First-principles data

[r²SCAN] Ca2RhVO6 [P21/c, #14]: volume per atom = 10.9 Å³ per atom
[r²SCAN] ZrIrGa5 [P4/mmm]: volume per atom = 17.0 Å³ per atom
[SOGGA] ZrTiSn2Se2 [P4mm, #99]: volume per atom = 20.3 Å³ per atom
[r²SCAN] CsAuSiH6 [P1, #1]: volume per atom = 17.1 Å³ per atom